Computed values

Crystal, Space group, Method, Highest polar longitudinal frequency [cm-1]
NaScS2, R-3m, r2SCAN, 386
orthorhombic perovskite ScVO₃, -, r²SCAN+U and HSE06, 780
FeSnSbO6, P42nm, r²SCAN+U and HSE06, 765
rhombohedral Ca₃TeO₆, R3̄, r2SCAN, 725
Ag2MnSnS4, I-4, r²SCAN and HSE06, 366
GaPO4, C2221, r2SCAN, 1209
CoSeO3·H2O, P21/c, r²SCAN+U+rVV10 and HSE06, 3599
tetragonal DyAgTe₂, P4̄2₁m, r²SCAN and r²SCAN+rVV10, 171
monoclinic Pu(SO₄)(TeO₃), P2₁/c, r²SCAN+rVV10 and HSE06, 1264
monoclinic BaCu₂SnS₄, C2, r2SCAN, 376
monoclinic ordered CuBSe₀.₅S₁.₅, C2, r2SCAN, 669
orthorhombic As₂S₅, Fdd2, r²SCAN and r²SCAN+rVV10, 507